Computed values

Task: estimate the DFT-HSE06 result for Zr3Al [Pm-3m].
Answer: length of lattice vector a 4.369 angstrom
As measured, Zr3Al (Pm-3m) has a = 4.372 Å (Cu3Au type).

Task: estimate the DFT-r2SCAN result for Ga2AlP3 [P3m1] (+2% biaxial strain in the (0001) plane).
Answer: length of lattice vector a 3.937 angstrom, c lattice constant 9.369 angstrom, density ρ 3.425 g/cm³, average nearest-neighbour interatomic distance 2.367 angstrom, shortest Al–neighbor distance in the first coordination shell 2.367 angstrom and maximum first-shell bond length around aluminum 2.393 angstrom

Q: What does DFT-r2SCAN give for La2PtSe [R-3m]?
A: The length of lattice vector a is 4.216 angstrom and the c lattice constant is 22.34 angstrom.

Task: estimate the DFT-r2SCAN result for zircon-type yttrium orthovanadate (external pressure of 6 GPa).
Answer: length of lattice vector a 7.024 angstrom, c lattice constant 6.239 angstrom, density ρ 4.398 g/cm³, average nearest-neighbour interatomic distance 1.793 angstrom, shortest V–neighbor distance in the first coordination shell 1.701 angstrom and maximum first-shell bond length around vanadium 1.701 angstrom
Experimentally, YVO4 (I41/amd) at ambient pressure has a density of 4.22 g/cm³ (298 K). Experimentally, YVO4 (zircon, I41/amd) at ambient pressure has a = 7.12, c = 6.29 Å.

Q: What does DFT-r2SCAN give for La2AgCu3As4 [C222]?
A: The length of lattice vector a is 6.245 angstrom, the b-axis lattice constant is 6.273 angstrom and the c lattice constant is 9.868 angstrom.

Q: What does DFT-HSE06 give for Cu3AgZn2Si2Te8 [C2]?
A: The length of lattice vector a is 8.530 angstrom, the b-axis lattice constant is 12.15 angstrom, the c lattice constant is 8.534 angstrom, the density ρ is 5.654 g/cm³, the average nearest-neighbour interatomic distance is 2.578 angstrom and the conventional unit cell angle β is 90.01 degrees.

Q: What does DFT-r2SCAN give for Ca2Fe2Ge2C [C2/m]?
A: The length of lattice vector a is 10.67 angstrom, the b-axis lattice constant is 4.004 angstrom, the c lattice constant is 7.002 angstrom, the density ρ is 4.989 g/cm³, the average nearest-neighbour interatomic distance is 2.170 angstrom and the conventional unit cell angle β is 129.0 degrees.

Task: estimate the optB88-vdW result for RbBiGeS4 [P2_1/c].
Answer: length of lattice vector a 6.635 angstrom, b-axis lattice constant 6.823 angstrom, c lattice constant 17.822 angstrom and angle β between lattice vectors a and c 108.35 degrees